First-principles data

r2SCAN+rVV10 predicts that CaCuBi in P63/mmc has a K$_0$ of 53 GPa.

r²SCAN predicts that cubic Sc$_2$Ir in Fd$\bar{3}$m, #227 has a K$_0$ of 123 GPa.

r²SCAN gives ThPdGa5 in P4/mmm a K$_0$ of 95 GPa.

r²SCAN gives tetragonal Li$_8$Mg$_4$Hg$_3$CdP$_8$ in P$\bar{4}$, #81 a K$_0$ of 58 GPa.

r²SCAN predicts that rhombohedral Ba$_3$MgRhO$_6$ in R$\bar{3}$c, #167 has a K$_0$ of 108 GPa.

r2SCAN+rVV10 gives monoclinic Ba$_2$PtBi$_2$ in C2/m, #12 a K$_0$ of 40 GPa.

r2SCAN+U gives Li4Ni2Fe3CrO10 in P-1 a K$_0$ of 155 GPa.

r2SCAN+rVV10 gives rhombohedral InSiTe$_3$ in R$\bar{3}$, #148 a K$_0$ of 27 GPa.